{"formula": "wurtzite GaN", "xc": "PBEsol", "volume of the conventional unit cell (4 atoms) [Å³]": 45.51}
{"formula": "ordered BiSbSe0.5Te2.5", "sg": "Pm", "xc": "SevenNet-l3i5+D3(BJ) (machine-learned potential)", "cell volume V [Å³]": 317.1, "number of atoms in the cell": 10}
{"formula": "Hf3Te4", "sg": "P6_3/m", "xc": "r2SCAN+rVV10", "volume of the conventional unit cell [Å³]": 402.5, "number of formula units Z": 2}
{"formula": "CoNiCuSn2", "sg": "P3m1", "xc": "LDA", "volume of the unit cell (Z = 1) [Å³]": 75.63, "volume per atom [Å³]": 15.13}